Simulation summary

1. macedonite (PbTiO3): LDA volume of the conventional unit cell (Z = 1) 60.57 Å³
2. C15 NbCo2 (Fd-3m): PBE volume of the conventional unit cell (Z = 8) 304.6 Å³